Calculated properties

Q: What does HSE06 with spin–orbit coupling give for conduction electrons in monoclinic YSiF7 in P21, #4 (remark: The electrons are so heavy that they may hop rather than move in bands, which the calculation assumes)?
A: The 300 K Seebeck coefficient when doped to 1e+18 carriers per cubic centimeter is -719 μV K⁻¹, the 300 K Seebeck coefficient when doped to 1e+19 carriers per cubic centimeter is -521 μV K⁻¹, the 300 K Seebeck coefficient when doped to 1e+20 carriers per cubic centimeter is -323 μV K⁻¹ and the 300 K Seebeck coefficient when doped to 1e+21 carriers per cubic centimeter is -132 μV K⁻¹.